C10H14ClN3O2 (Cc) | r2SCAN+rVV10 | cell volume: 1093 Å³ | number of atoms in the cell: 120
Sr2Rh3PtGa4 (P-4m2) | r2SCAN | unit cell volume: 190.6 Å³ | number of atoms in the cell: 10
ZrMo2C2 (Immm) | PBEsol | conventional cell volume (10 atoms): 131.0 Å³ | volume per atom: 13.10 Å³
Cu5Au (P2/m) | HSE06 | unit-cell volume (Z = 1): 77.84 Å³
HfNF (Pmmn) | r2SCAN | volume of the unit cell: 79.80 Å³ | number of formula units Z: 2 | volume per atom: 13.30 Å³
Mg5ZnO6 (Cmmm) | rigid-ion Morse (force field) | conventional cell volume: 226.8 Å³ | number of atoms in the cell: 24
NaLi2Ca6N3Se3 (C2/m) | r2SCAN | conventional cell volume (Z = 2): 573.4 Å³
Cs2LiRhCl6 (P-3m1) | r2SCAN+D3(BJ)+SOC | unit cell volume (Z = 1): 263.5 Å³
VRuO4 (Cmmm) | AM05 | conventional cell volume (Z = 2): 118.8 Å³ | volume per atom: 9.897 Å³
Sr2CaNi3Si6 (C2/m) | HSE06 | unit cell volume: 443.6 Å³ | number of atoms in the cell: 24
CsAgBr2 (P4/nmm) | HSE12s | unit cell volume (Z = 2): 295.3 Å³
TlNi2Se3 (R-3m) | r2SCAN+rVV10 | cell volume V (hexagonal axes, 36 atoms): 751.3 Å³
Zn3InAl (P6_3mc) | SG4 | unit-cell volume (Z = 2): 170.3 Å³
Ga8TeSe4S3 (P3m1) | SevenNet-0+D3(BJ) (machine-learned potential) | cell volume V: 384.2 Å³ | number of formula units Z: 1 | volume per atom: 24.01 Å³
Li4Eu3GeAs2 (R-3m) | r2SCAN+rVV10 | cell volume (hexagonal axes, 30 atoms): 624.3 Å³ | volume per atom: 20.81 Å³
ordered Sn0.5Ge0.5Te (P4/mmm) | LAK | unit cell volume (4 atoms): 126.8 Å³ | volume per atom: 31.69 Å³